Simulation summary

Task: estimate the r²SCAN+rVV10 result for HfTiC2 (R-3m).
Answer: total magnetic moment per formula unit 0.00 μB

Task: estimate the r²SCAN+rVV10 result for Rb2Zn13Se14 (P-4m2).
Answer: magnetic moment 0.00 μB/formula unit

Q: What does DFT-LDA give for Co2Te3 (R-3)?
A: The magnetic moment is 0.25 μB/formula unit.

Task: estimate the vdW-DF2 result for O'3-NaNiO2 (C2/m) (remark: not the ground state).
Answer: magnetic moment 0.00 μB per formula unit

Q: What does r²SCAN give for Ra2MgNpO6 (Fm-3m)?
A: The magnetic moment is 0.00 μB/formula unit.

Task: estimate the MS1 result for Ti6CrCo5 (Cmmm).
Answer: net magnetic moment 3.23 μB per formula unit

Task: estimate the r²SCAN+rVV10 result for BaPoI (P4/nmm).
Answer: total spin moment per formula unit 0.00 μB

Task: estimate the r²SCAN result for RbBr5 (P4/nbm).
Answer: magnetic moment 0.00 μB per formula unit

Q: What does r²SCAN give for Pt2AgAu (R-3m)?
A: The magnetic moment is 0.00 μB per formula unit.

Q: What does GGA-PBE give for V2Ru21B6 (Fm-3m)?
A: The total magnetic moment per formula unit is 0.00 μB.

Task: estimate the GGA-PBE result for Sc3AlO6 (R3).
Answer: total magnetic moment per formula unit 0.00 μB

Q: What does r²SCAN give for Zr2Al (Cmmm)?
A: The total spin moment is 0.00 μB per formula unit.

Task: estimate the PBE+U result for La2FeVO6 (P4/mmm) (remark: another spin order may be lower).
Answer: magnetic moment 6.71 μB per formula unit

Task: estimate the r²SCAN result for Tl2WO3(TeO3) (P213).
Answer: total spin moment 0.00 μB per formula unit

Q: What does PBE+D3(BJ) give for WVS2Se2 (P-6m2)?
A: The total spin moment is 0.83 μB per formula unit.

Task: estimate the r²SCAN result for Ni2PtGa (P4/mmm).
Answer: total magnetic moment 1.0 μB/formula unit

Q: What does r²SCAN give for Nb3Mn3ZnSi2 (Pnma) (remark: the magnetic order is undecided)?
A: The total spin moment per formula unit is 0.00 μB.

Task: estimate the HSE result for RaMo6O12 (P1).
Answer: magnetic moment 0.00 μB per formula unit

Q: What does r²SCAN give for KLi2AlF6 (Cmcm)?
A: The total magnetization per formula unit is 0.00 μ_B.

Task: estimate the r²SCAN result for ErNi4Ag (F-43m) (remark: doubtful; another spin order may be lower).
Answer: total magnetic moment 4.4 μB per formula unit

Task: estimate the r²SCAN result for YPS (P2_1/m).
Answer: net magnetic moment 0.00 μB/formula unit

Q: What does r²SCAN give for PrNi (Cmcm) (remark: 4f moments left out)?
A: The total spin moment is 0.00 μB/formula unit.

Q: What does HSE06+D3 give for WBSe2S (R3m)?
A: The magnetic moment per formula unit is 0.00 μB.

Q: What does r²SCAN+rVV10 give for Ba3ZrTi2O9 (Cm)?
A: The magnetic moment per formula unit is 0.00 μB.